First-principles data

Zr2PdAl3 (R-3m) by r2SCAN => average Bader charge of Zr 1.13 e, average Bader charge of Pd -2.64 e, average Bader charge of Al 0.13 e
Cu6Sc5Y (Immm) by r2SCAN => average Bader charge of Y 1.49 e, average Bader charge of Sc 1.48 e, average Bader charge of Cu -1.49 e